Na4CoAuO5 [Cmcm]; r2SCAN+U; volume of the conventional unit cell (44 atoms): 569.4 Å³
Sr2SnI6 [R-3m, no. 166]; r2SCAN+rVV10; volume of the conventional unit cell (hexagonal axes, Z = 3): 1187 Å³; volume per atom: 43.98 Å³
Ti4GaAl3 [Cmmm]; PET-OMAD-S (machine-learned potential); volume of the conventional unit cell: 249.2 Å³; number of formula units Z: 2
YMoO3 [Pnma, no. 62]; DFT (r2SCAN) (remark: not the ground state); volume of the conventional unit cell: 245.8 Å³; number of formula units Z: 4; volume per atom: 12.29 Å³
NaCl-type GaTe; PET-OMat-S (machine-learned potential); volume of the conventional unit cell (Z = 4): 207.8 Å³
Cd5ZnO6 [C2/m, no. 12]; DFT (r2SCAN); volume of the conventional unit cell: 299.5 Å³; number of atoms in the cell: 24
Sn2Ge3SeTe4 [Cm, no. 8]; PET-OMAD-S (machine-learned potential); volume of the conventional unit cell: 550.2 Å³; number of atoms in the cell: 20
NaRhBr6 [R-3, no. 148]; DFT-PBEsol; volume of the conventional unit cell (hexagonal axes): 633.7 Å³; number of formula units Z: 3; volume per atom: 26.40 Å³
TiAl5 [Amm2]; SOGGA11; volume of the conventional unit cell: 202.5 Å³; number of atoms in the cell: 12
K3CeSb2O6 [P-3m1]; r2SCAN+U; volume of the conventional unit cell: 237.1 Å³; number of formula units Z: 1
BaScAgSe3 [Cmcm, no. 63]; DFT-PBEsol; volume of the conventional unit cell: 585.6 Å³; number of atoms in the cell: 24
CaY5Ag4 [P4/mmm, no. 123]; DFT (r2SCAN); volume of the conventional unit cell: 267.1 Å³; number of atoms in the cell: 10; volume per atom: 26.71 Å³